Computed values

Compound  Symmetry  Functional  Result
LaTaO4  Cmc21  SG4  unit cell volume 324.1 Å³; number of formula units Z 4
ordered CaRh2In0.5Ga1.5  P-4m2  r²SCAN  conventional cell volume 188.4 Å³; number of atoms in the cell 10